Crystal  Space group  lab value  Theory  Result
Pd6In2As  P-62m  -  r2SCAN meta-GGA  shear modulus G 33.2 GPa; modulus of elasticity in tension 92.4 GPa; lateral contraction ratio ν 0.39; mass per unit volume 10.6 g/cm3; incompressibility K 137 GPa; A^U 1.9
CeHf7O16  P1  -  r2SCAN meta-GGA  shear modulus G 105 GPa; modulus of elasticity in tension 270 GPa; lateral contraction ratio ν 0.29; mass per unit volume 9.92 g/cm3; incompressibility K 211 GPa; A^U 0.22
CuAu4ZnAl2  R-3m  -  r2SCAN meta-GGA  shear modulus G 27.0 GPa; modulus of elasticity in tension 76.4 GPa; lateral contraction ratio ν 0.41; mass per unit volume 13 g/cm3; incompressibility K 146 GPa; A^U 8.7
Sr7Ni2Pd15  P-3m1  -  DFT (PBEsol)  shear modulus G 40 GPa; modulus of elasticity in tension 105 GPa
LiSnP  P63mc  -  r²SCAN+rVV10  shear modulus G 19 GPa; modulus of elasticity in tension 47 GPa
Na2ZnSn2S6  Fdd2  density 3.231 g/cm³ (orthorhombic, from X-ray cell)  r²SCAN+rVV10  shear modulus G 12.8 GPa; modulus of elasticity in tension 33.3 GPa; lateral contraction ratio ν 0.30; mass per unit volume 3.26 g/cm3; incompressibility K 27.8 GPa; A^U 0.51
Ni6ZnGa  P4/mmm  -  r2SCAN meta-GGA  shear modulus G 83.1 GPa; modulus of elasticity in tension 219 GPa; lateral contraction ratio ν 0.32; mass per unit volume 9.15 g/cm3; incompressibility K 198 GPa; A^U 1.7
TaMo2Te4Se2  R3m  -  r²SCAN+rVV10  shear modulus G 28.5 GPa; modulus of elasticity in tension 69.6 GPa; lateral contraction ratio ν 0.22; mass per unit volume 7.85 g/cm3; incompressibility K 34.0 GPa; A^U 2.7
SrNi2P4  I4/mmm  -  r2SCAN meta-GGA  shear modulus G 49.3 GPa; modulus of elasticity in tension 129 GPa; lateral contraction ratio ν 0.31; mass per unit volume 4.62 g/cm3; incompressibility K 111 GPa; A^U 0.05
PdCrTiO6  P42nm  -  r2SCAN meta-GGA  shear modulus G 89.6 GPa; modulus of elasticity in tension 238 GPa; lateral contraction ratio ν 0.33; mass per unit volume 5.49 g/cm3; incompressibility K 226 GPa; A^U 2.3
FeSbTe  P21/c  -  r2SCAN meta-GGA  shear modulus G 81 GPa; modulus of elasticity in tension 192 GPa
Rb2Sn5As6  I-43m  -  r²SCAN+rVV10  shear modulus G 2 GPa; modulus of elasticity in tension 6 GPa
Cr8P5  Amm2  -  r2SCAN meta-GGA  shear modulus G 68.1 GPa; modulus of elasticity in tension 162 GPa; lateral contraction ratio ν 0.19; mass per unit volume 5.35 g/cm3; incompressibility K 86.3 GPa; A^U 0.16
LaIrIn4  Cmcm  -  r2SCAN meta-GGA  shear modulus G 33.8 GPa; modulus of elasticity in tension 88.9 GPa; lateral contraction ratio ν 0.31; mass per unit volume 9.16 g/cm3; incompressibility K 79.3 GPa; A^U 1.0
CaIrSn  Pnma  -  r²SCAN+rVV10  shear modulus G 33 GPa; modulus of elasticity in tension 90 GPa
BaV3O8  P21/m  -  r²SCAN+U  shear modulus G 33 GPa; modulus of elasticity in tension 86 GPa
Hf6RhSn2  P-62m  -  r2SCAN meta-GGA  shear modulus G 66.6 GPa; modulus of elasticity in tension 171 GPa; lateral contraction ratio ν 0.28; mass per unit volume 12.4 g/cm3; incompressibility K 130 GPa; A^U 0.35
Fe4Zn9  I-43m  -  r2SCAN meta-GGA  shear modulus G 53 GPa; modulus of elasticity in tension 137 GPa
YNb2Co2  I4/mmm  -  r2SCAN meta-GGA  shear modulus G 54.2 GPa; modulus of elasticity in tension 144 GPa; lateral contraction ratio ν 0.33; mass per unit volume 7.33 g/cm3; incompressibility K 136 GPa; A^U 0.28
CaHf8Zr12Nb6N27  Fm-3m  -  DFT (PBEsol)  shear modulus G 162 GPa; modulus of elasticity in tension 408 GPa
Ge4Te3Se  R3m  -  r²SCAN+rVV10  shear modulus G 26.4 GPa; modulus of elasticity in tension 64.2 GPa; lateral contraction ratio ν 0.22; mass per unit volume 5.92 g/cm3; incompressibility K 34.2 GPa; A^U 3.1
Bi2Se  P-3m1  -  r²SCAN+rVV10  shear modulus G 19 GPa; modulus of elasticity in tension 47 GPa
YBi2I3  P31m  -  r²SCAN+rVV10  shear modulus G 3 GPa; modulus of elasticity in tension 8 GPa
Ti5Al2C2N  R-3m  -  r2SCAN meta-GGA  shear modulus G 132 GPa; modulus of elasticity in tension 313 GPa